Laboratory data

La (β, fcc, Fm-3m, 4 atoms per cell, phase stable above 613 K) | experimental | cell volume 149.3 Å³